Computed values

1. Pb2MnAlO2(BO3)2 in P21/c: r2SCAN+U Curie transition temperature 26 K, magnetic transition temperature from mean-field theory (MFT) 36 K, asymptotic Curie temperature 36 K, energy span of the magnon dispersion 8.2 meV, magnon stiffness 26 meV Å², exchange stiffness constant Aex 0.24 pJ/m
2. cesium rubidium gold phosphide CsRb2Au3P2 in R-3m: r2SCAN+rVV10 heat of formation -0.58 eV per atom
3. BaCu2CrS4 in I222: r²SCAN electric field gradient Vzz at S -4.84 ×10²¹ V/m², ηQ(S) 0.33, S NQCC (absolute value) 8.12 MHz, highest S NQR frequency 4.14 MHz
4. NaCaMgCrSi4O12 in C2: r2SCAN+U electric field gradient Vzz at Cr -2.06 ×10²¹ V/m², ηQ(Cr) 0.14, Cr NQCC (absolute value) 7.48 MHz, highest Cr NQR frequency 3.75 MHz
5. TiW(100) [Fd-3m] [bcc (100)] on top of PtO2(110) [Pnnm]: r2SCAN+rVV10 (remark: this method failed a lab check: work of separation) W_sep 6.14 J m-2
6. thallium uranium neptunium telluride Tl3UNp2Te6 in C2/m: r2SCAN+rVV10 shifted to the HSE06 gap refractive index approximately perpendicular to (001) at a wavelength of 589 nm 3.19, b-axis refractive index at 589 nm 3.39, real part of the refractive index at 589 nm with the electric field 8° off the a axis 3.63
7. lanthanum silver gallium sulfide La2AgGaS5 in Cmc21: r²SCAN ⟨q_Bader⟩(Ag) 0.44 e, ⟨q_Bader⟩(La) 1.93 e, ⟨q_Bader⟩(Ga) 1.30 e, ⟨q_Bader⟩(S) -1.12 e
8. intermetallic Sc4TiVPd6 in C2/m: optB86b-vdW electronic DOS in a window of about ±0.4 eV centered on the Fermi energy 0.928 states/eV per atom, near-EF spin polarization 11.30 %, maximum spin magnetic moment on a single atom 2.318 μB
9. rubidium magnesium hydride Rb4Mg3H10 in Cmce, substitutional Li on the Mg site, site 4a: 0 0 0: HSE06 ε(-1/+1) − Ev 2.16 eV, Ec − ε(-1/+1) 2.31 eV
10. strontium gold aluminum germanide SrAuAl4Ge2 in R-3m, neutral Au-on-Ge antisite defect, 32-atom simulation cell: PBEsol electronic DOS in a window of about ±0.4 eV centered on the Fermi energy 0.252 states/eV per atom
11. NdZn2Al2 in I4/mmm: anisotropic Eliashberg theory in r2SCAN Tc (anisotropic Eliashberg, r2SCAN) 0.0 K
12. AuBSe2 in I-42d: DD-r2SCANH calculated minimum direct band gap 1.518 eV, median photon energy of the optical transitions 4.846 eV
13. CrGaB2O6 in R-3: PBEsol minimum optical phonon frequency ω_min at the Γ point (imaginary modes negative) 237.6 1/cm
14. InGaAl4As4P2 in Cm, cell parameters taken from InGaAl4Sb4P2: HSE06 calculated band-gap energy 1.02 eV
15. intermetallic YIr2In7 in I4/mmm: r²SCAN stiffness coefficient c11 147 GPa, stiffness coefficient c12 50.8 GPa, stiffness coefficient c13 67.0 GPa, stiffness coefficient c33 130 GPa, stiffness coefficient c44 38.9 GPa, stiffness coefficient c66 38.8 GPa
16. Hg2Ni2OF6 in Fd-3m: r2SCAN+U calculated Eg^dir 1.09 eV, calculated band gap with SOC 0.99 eV
17. ZnGePAs in R3m, pressurized to 4 GPa: r²SCAN minimum optical phonon frequency ω_min at the Γ point (imaginary modes negative) 66.35 1/cm
18. WGe2 in I4/mmm, holes: HSE06 with spin–orbit coupling maximum power factor per unit relaxation time (PF/τ) at 300 K 1.3 ×10¹⁰ W/(m K² s), maximum power factor per unit relaxation time (PF/τ) at 600 K 2.9 ×10¹⁰ W/(m K² s), maximum power factor per unit relaxation time (PF/τ) at 900 K 2.8 ×10¹⁰ W/(m K² s)
19. ordered Rb0.5K0.5NaS in P4mm: r²SCAN volume 26.9 Å³/atom
20. intermetallic CoPdNi6 in Cmmm, neutral Co vacancy defect, 32-atom simulation cell: PBEsol+DMFT largest paramagnetic-state d-shell local moment at long times 1.510 μB, largest instantaneous d-shell moment m_inst 1.843 μB
21. silver gold oxide AgAuO2 in P21/c, Ag-on-Au antisite defect: r2SCAN with HSE06 band edges (remark: further charges may be stable) ε(-1/0) − Ev 1.44 eV, Ec − ε(-1/0) 0.37 eV
22. lithium chromium protactinium oxide LiCr2PaO8 in I-4m2: HSE06 calculated band-gap energy 2.29 eV
23. Ag5Al2F12 in C2/m: r²SCAN minimum aluminum–fluorine bond distance d_min 1.75 Å, minimum silver–fluorine bond distance d_min 2.13 Å
24. Y3Zn7Ga4 in C2/m: r²SCAN DOS at EF 0.25 per eV per atom